[BLYP] A15 Cr3Ga (Pm-3n): volume of the conventional unit cell (Z = 2) = 100.4 Å³
[HSE06] Cu₂MnZrS₄ (No. 42): volume of the conventional unit cell = 668.6 Å³, number of atoms in the cell = 32
[r2SCAN] Lu₂CdO₄ (No. 227): volume of the conventional unit cell (56 atoms) = 818.7 Å³, volume per atom = 14.62 Å³
[PET-OMAD-S (machine-learned potential)] chalcopyrite silver aluminium sulfide: volume of the conventional unit cell (Z = 4) = 331.0 Å³, volume per atom = 20.69 Å³
[r2SCAN] Sr₂PdAu₃Zn₄ (No. 115): volume of the conventional unit cell (Z = 1) = 208.2 Å³
[r2SCAN] NaBrF₂ (No. 12): volume of the conventional unit cell (Z = 2) = 137.6 Å³, volume per atom = 17.20 Å³
[r2SCAN] Ti₃Cu₄Al₂ (No. 193): volume of the conventional unit cell = 511.6 Å³, number of formula units Z = 4, volume per atom = 14.21 Å³
[r2SCAN+rVV10] Hg₃GaI (No. 1): volume of the conventional unit cell (Z = 2) = 281.3 Å³
[PET-OMat-S+D3(BJ) (machine-learned potential)] KNaNiF4 (I4mm): volume of the conventional unit cell (14 atoms) = 197.7 Å³, volume per atom = 14.12 Å³
[r2SCAN] CaAg₄Bi (No. 216): volume of the conventional unit cell (24 atoms) = 515.2 Å³
[PET-OMat-S (machine-learned potential)] Zn₂SmNd (No. 225): volume of the conventional unit cell (Z = 4) = 392.2 Å³, volume per atom = 24.51 Å³
[PET-OMAD-S (machine-learned potential)] Mg₂Cd₂HgSSe₄ (No. 6): volume of the conventional unit cell = 534.4 Å³, number of formula units Z = 2
[PBEsol] AgCuO (No. 67): volume of the conventional unit cell = 175.6 Å³, number of formula units Z = 4, volume per atom = 14.63 Å³
[PBEsol] Ba₄Nb₂O₉ (No. 189): volume of the conventional unit cell (Z = 3) = 760.1 Å³
[r2SCAN] Ti3In2 (R-3m): volume of the conventional unit cell (hexagonal axes, Z = 3) = 285.0 Å³
[PBEsol] Ruddlesden-Popper Sr₂MnO₄ (remark: not the ground state): volume of the conventional unit cell (14 atoms) = 177.1 Å³, volume per atom = 12.65 Å³
[GFN1-xTB (tight binding)] Be₂TeSe (No. 115): volume of the conventional unit cell = 77.23 Å³, number of formula units Z = 1
[SevenNet-l3i5 (machine-learned potential)] MnVAsBi (No. 156): volume of the conventional unit cell = 78.21 Å³, number of formula units Z = 1
[r2SCAN+rVV10] BaSrTl4Se4 (P2/m): volume of the conventional unit cell = 323.1 Å³, number of formula units Z = 1
[PBE] Li₂PbTiO₄ (No. 119): volume of the conventional unit cell = 203.1 Å³, number of atoms in the cell = 16
[r2SCAN+rVV10] CsFeWO₅ (No. 144): volume of the conventional unit cell (24 atoms) = 464.2 Å³
[r2SCAN+rVV10] Na₂CePuTe₄ (No. 10): volume of the conventional unit cell (Z = 1) = 263.8 Å³
[r2SCAN] orthorhombic barium fluoride (No. 62): volume of the conventional unit cell = 214.6 Å³, number of atoms in the cell = 12, volume per atom = 17.88 Å³
[HISS+SOC] Ti₆Ga₂S (No. 225): volume of the conventional unit cell = 590.3 Å³, number of formula units Z = 4
[PBE+D3] CsCl-type ScAl: volume of the conventional unit cell = 36.94 Å³, number of atoms in the cell = 2, volume per atom = 18.47 Å³
[r2SCAN] CaMg₅ZnCu (No. 44): volume of the conventional unit cell = 353.9 Å³, number of formula units Z = 2
[r2SCAN] cesium bisulfate (No. 4): volume of the conventional unit cell = 229.9 Å³, number of atoms in the cell = 14, volume per atom = 16.42 Å³
[r2SCAN] IrPtCu₃Al₅ (No. 99): volume of the conventional unit cell (Z = 1) = 133.5 Å³
[HSE06] In2GaP2Sb (P3m1): volume of the conventional unit cell (Z = 1) = 161.0 Å³
[r2SCAN] Ba₃UN₄ (No. 42): volume of the conventional unit cell = 666.9 Å³, number of formula units Z = 4
[Stillinger-Weber (force field)] ordered HgS₀.₅Se₀.₅ (No. 160): volume of the conventional unit cell (hexagonal axes) = 318.8 Å³, number of atoms in the cell = 12, volume per atom = 26.57 Å³
[HSE06] Ag₅Sn (No. 155): volume of the conventional unit cell (hexagonal axes, Z = 3) = 334.6 Å³